DFT results

HfPtS2Se2 in C2/m
functional: r²SCAN+rVV10
cell volume V (12 atoms): 264.9 Å³
volume per atom: 22.08 Å³

SeO3 in Pnna
functional: PBEsol
cell volume V: 169.7 Å³
number of atoms in the cell: 16

antifluorite rubidium(I) oxide
functional: AM05
conventional cell volume (Z = 4): 311.0 Å³

TlScSn2Br8 in P-1
functional: r²SCAN+rVV10
conventional cell volume (12 atoms): 374.9 Å³

Cs2TlAlCl6 in Fm-3m
functional: PBEsol
cell volume (40 atoms): 1208 Å³

LiMnSiO4 in P212121
functional: PBE+U
cell volume V: 290.4 Å³
number of formula units Z: 4

Zn2WO4 in C2/c
functional: LDA
unit cell volume: 360.1 Å³
number of formula units Z: 4

Al5P3Sb2 in R3m
functional: mBEEF
unit-cell volume (hexagonal axes, 30 atoms): 712.1 Å³